Simulation summary

| Compound | Symmetry | Method | Remark | Result |
|---|---|---|---|---|
| In₄PAs₂Sb | P4̄2m | PET-OMAD-S (machine-learned potential) | - | volume of the conventional unit cell 232.1 Å³; number of formula units Z 1; volume per atom 29.01 Å³ |
| PtHg₂ | P4/mmm | r2SCAN | - | volume of the conventional unit cell 67.02 Å³; number of atoms in the cell 3 |
| YNi4GeSi | Pnma | PBE | - | volume of the conventional unit cell 385.3 Å³; number of atoms in the cell 28 |
| Mo16Ga5Al7B16 | Cmm2 | r2SCAN | - | volume of the conventional unit cell 997.9 Å³; number of atoms in the cell 88 |
| Sr₂Zn₉Ga₈ | R3̄m | r2SCAN | - | volume of the conventional unit cell (hexagonal axes) 1006 Å³; number of formula units Z 3 |
| TiTaGe2Si2 | C2 | optB88-vdW | doubtful: the cell isn't fully relaxed | volume of the conventional unit cell 189.8 Å³; number of atoms in the cell 12; volume per atom 15.82 Å³ |
| RbTaReO6 | Imma | r2SCAN+rVV10 | - | volume of the conventional unit cell (Z = 4) 544.3 Å³ |
| CoNi | P3̄m1 | PBEsol | - | volume of the conventional unit cell (Z = 2) 41.58 Å³ |